First-principles data

Crystal; Space group; Theory; Absorption of a small sphere in water (400 to 700 nm) [μm²/μm³]; Absorption of a small sphere in water (700 to 1350 nm) [μm²/μm³]
NiRuZnAl intermetallic; F-43m; r2SCAN; 18; 6.5
Sc2CS; R-3m; r2SCAN; 11; 2.9
Ni3PtTe8 (nickel platinum telluride); C2/m; r2SCAN+rVV10; 19; 4.1
Nb2Co2Al intermetallic; P4/mbm; r2SCAN; 9.1; 3.3
MoRu3 intermetallic; P63/mmc; r2SCAN; 5.9; 3.0
Zr4Rh3Ir intermetallic; I4/mmm; r2SCAN; 18; 5.9
ZrCuGeSb; P4/nmm; r2SCAN; 11; 5.1
MgNiSn2 intermetallic; Cmcm; r2SCAN; 12; 3.9
La2RuIr3Sb4 (lanthanum ruthenium iridium antimonide); P-4m2; r2SCAN; 15; 6.2
LiMgTl intermetallic; P63/mmc; r2SCAN; 16; 2.5
Y2Zn2In3; Cmcm; r2SCAN; 13; 4.3
Ca3Pb intermetallic; Pm-3m; r2SCAN; 17; 3.1